Computed values

- Hf4AlP (I422): WC electronic density of states near the Fermi level (within about 0.4 eV) 0.502 states/eV per atom
- M-O<sub>4</sub>TaY, oxygen self-interstitial (O<sub>i</sub>): r2SCAN with HSE06 band edges luminescence band width at 300 K for capture of a hole by the defect with charge -1 0.81 eV
- rhombohedral Ag<sub>2</sub>Al<sub>7</sub>Sc<sub>3</sub> (No. 166): r2SCAN mean atoms-in-molecules (AIM) basin volume for Sc 13.0 Å^3, mean atoms-in-molecules (AIM) basin volume for Ag 24.7 Å^3, mean atoms-in-molecules (AIM) basin volume for Al 17.9 Å^3
- rhombohedral Al<sub>2</sub>CHf<sub>2</sub> (No. 166): LDA V/N 17.1 Å3/atom
- orthorhombic GeMg<sub>2</sub>O<sub>4</sub> (No. 55): PBEsol average electron effective mass 0.32 m_e
- baghdadite (Ca<sub>3</sub>O<sub>9</sub>Si<sub>2</sub>Zr): r2SCAN elastic stiffness constant C<sub>11</sub> 208 GPa, elastic stiffness constant C<sub>12</sub> 80.9 GPa, elastic stiffness constant C<sub>13</sub> 70.2 GPa, elastic stiffness constant C<sub>22</sub> 166 GPa, elastic stiffness constant C<sub>23</sub> 76.3 GPa, elastic stiffness constant C<sub>33</sub> 197 GPa
- tetragonal Fe<sub>4</sub>Ta<sub>5</sub>V (No. 123): r2SCAN electric field gradient V<sub>zz</sub> at V 2.62 ×10²¹ V/m², asymmetry parameter η of the V EFG tensor 0.00, absolute value of eQV_zz/h at the vanadium nucleus 3.29 MHz, highest pure quadrupole resonance frequency of vanadium 0.705 MHz
- monoclinic AmK<sub>3</sub>O<sub>4</sub> (No. 13): r2SCAN mean atoms-in-molecules (AIM) basin volume for K 19.8 Å^3, mean atoms-in-molecules (AIM) basin volume for Am 15.3 Å^3, mean atoms-in-molecules (AIM) basin volume for O 16.5 Å^3
- tetragonal B<sub>2</sub>Ir<sub>2</sub>LaN (No. 139): HSE06 heat of formation -1.06 eV per atom
- Sr2ScGaSe5 (Cmc21): r2SCAN+rVV10 shifted to the HSE06 gap calculated offset of the absorption onset above the band gap 0.08 eV, direct absorption edge (α = 10 μm⁻¹) 3.33 eV, direct-transition absorption coefficient α(589 nm) 0.00 per μm, maximum theoretical PV efficiency for a 0.5-micrometer-thick absorber (direct absorption only) 15.3 %
- tetragonal Pt<sub>2</sub>SnSr<sub>5</sub> (No. 140): PBEsol heat of formation -0.69 eV per atom
- HfSiO4 (I41/amd), P on Si's site next to interstitial H: HSE06 (remark: some electrons of P_Si–H_i(-4) may be the host's own) metastable (-3/-4) level relative to the valence band maximum 6.04 eV, metastable (-3/-4) level's depth below the conduction band minimum 1.20 eV
- monoclinic BiSbTe<sub>3</sub> (No. 11), at 300 kelvin: r2SCAN+rVV10 a-axis lattice thermal conductivity 0.60 W m⁻¹ K⁻¹, phonon thermal conductivity along b 1.0 W m⁻¹ K⁻¹, c-axis lattice thermal conductivity 0.62 W m⁻¹ K⁻¹ [experiment: BiSbTe3 (R-3m): thermal conductivity = 0.6 W/(m K) (single crystal, in the basal plane, 298 K, lattice part, p-type), thermal conductivity = 1 W/(m K) (lattice part, p-type)]
- tetragonal Ga<sub>2</sub>Nb<sub>2</sub>Zr (No. 127): r2SCAN absolute value of eQV_zz/h at the niobium nucleus 32.5 MHz, highest pure quadrupole resonance frequency of niobium 5.33 MHz, electric field gradient V<sub>zz</sub> at Ga -2.40 ×10²¹ V/m², asymmetry parameter η of the Ga EFG tensor 0.43, absolute value of eQV_zz/h at the gallium nucleus 9.91 MHz, highest pure quadrupole resonance frequency of gallium 5.11 MHz
- orthorhombic Au<sub>3</sub>NiY<sub>2</sub> (No. 25): r2SCAN unscreened Drude ħω_p 4.82 eV, minimum unscreened plasma energy over polarizations 4.31 eV, lowest plasmon frequency 11.53 eV, Q<sub>LSP</sub> (−ε′/ε″) at 633 nm 0.41, fraction of incident sunlight absorbed by an opaque specimen 40 %, luminous transmittance of a 10 nm thick film 35 %
- RbGeI3 (Pm-3m): r2SCAN + SOC spin splitting of the valence band 0.00 meV, spin-splitting parameter α of the valence band 0.00 eV Å, spin-orbit split-off energy of the conduction band 0.19 eV, conduction band spin-splitting energy 0.00 meV, spin-splitting parameter α of the conduction band 0.00 eV Å
- Cu5AuGe2 (I4/mmm): r2SCAN intensity reflection coefficient at 450 nm 47 %, intensity reflection coefficient at 550 nm 59 %, intensity reflection coefficient at 633 nm 82 %, intensity reflection coefficient at 650 nm 84 %
- cubic AuCuMnZn (No. 216): r2SCAN + SOC m<sub>L</sub>(Mn) with spins along the a direction -0.013 μ_B, m<sub>L</sub>(Cu) with spins along the a direction 0.003 μ_B, m<sub>L</sub>(Au) with spins along the a direction 0.031 μ_B
- Na2Pt(OH)6 (P-3): r2SCAN and r2SCAN+rVV10 highest polar LO phonon frequency 3611 1/cm
- orthorhombic MnW<sub>5</sub> (No. 65): r2SCAN heat of formation 0.11 eV per atom
- rock salt SSr: GW (G0W0@r2SCAN) calculated bandgap energy 4.38 eV [experiment: band gap = 4.3 eV (face-centred cubic)]
- LaYAu2 (P4/mmm): r2SCAN intensity reflection coefficient at 450 nm 46 %, intensity reflection coefficient at 550 nm 59 %, intensity reflection coefficient at 633 nm 53 %, intensity reflection coefficient at 650 nm 53 %
- orthorhombic Co<sub>2</sub>TaZr (No. 38): r2SCAN density of states at the Fermi level with spin-orbit coupling 0.73 per eV per atom, E<sub>coh</sub> (SOC) 5.76 eV per atom
- Mg2Sc3MnS8 (R-3m), at 3 GPa: HSE12 largest on-site spin moment 4.077 μ_B